DFT results

Zr3Ta3FeGa2 [P-62m], 57Fe Mössbauer spectrum / r2SCAN / Fe isomer shift relative to α-Fe: -0.60 mm/s / quadrupole splitting ΔEQ of Fe: 1.39 mm/s / principal EFG component Vzz at the Fe site: 8.34 ×10²¹ V/m² / Fe quadrupolar asymmetry parameter ηQ: 0.00